Simulation summary

## KNaTl2O2 (potassium sodium thallium oxide) (space group Cm, no. 8)
r²SCAN results
conduction-band effective mass: 0.43 m₀